DFT results

Ag3MnS4 (I-42m, no. 121)
functional: DFT-r2SCAN
electronic density of states at the Fermi level N(EF): 0.32 per eV per atom